Crystal & Space group & Method & Result \\
\hline
Hg$_{0.25}$Zn$_{0.75}$S$_{0.6875}$Se$_{0.1875}$Te$_{0.125}$/Ge heterojunction, (110) orientation, at the in-plane lattice constant of Ge & - & HSE06 with spin–orbit coupling & hole barrier from the first layer into the second -1.228 eV; calculated first layer's gap 1.704 eV; calculated second layer's gap 0.716 eV \\
Tl$_2$Sn$_3$Se$_6$ & C2/m, #12 & r2SCAN+rVV10 & field gradient Vzz (Tl) -12.0 ×10²¹ V/m²; field gradient's asymmetry (Tl) 0.26 \\
CaAg$_2$Ge$_2$ & I4/mmm, #139 & r2SCAN & highest phonon frequency 264 cm-1; mean phonon frequency 127 cm-1; Debye temperature of the mean phonon frequency 243 K; widest phonon gap 74 cm-1; zero point energy 23.6 meV/atom; isochoric specific heat at 298 K 0.300 J/(g K) \\
Ba2RhPd3Sb4 & P-4m2 & r2SCAN & absorption of a small sphere in water (400 to 700 nm) 26 μm²/μm³; absorption of a small sphere in water (700 to 1350 nm) 7.7 μm²/μm³ \\